formula; space group; case; functional; result; experimental value
hexagonal tantalum diboride; -; (10-11)-oriented surface, B-terminated, with Ta beneath; r²SCAN; work function 4.43 eV; TaB2 (P6/mmm): work function 4.09 eV (298 K)
LiNaTa2S6; Amm2; -; GGA-PBEsol; formation energy -0.85 eV/atom; -